hexagonal AuSb [P6_3/mmc]
functional: r²SCAN+rVV10
G-modulus: 19 GPa
Young's modulus of elasticity: 54 GPa

Bi2Te2S/WSe2 van der Waals heterostructure
functional: r²SCAN+rVV10
adhesion energy: 15.42 meV/Å²
interlayer distance: 3.634 Å

GdCrRuO6 [Cc]
functional: r²SCAN+U
net spin moment: 0.0 μ_B/atom

tetragonal Rb2Cu2CrS4 [P4_2/mcm]
functional: r²SCAN with spin–orbit coupling
spin contribution to the magnetization: 0.11 T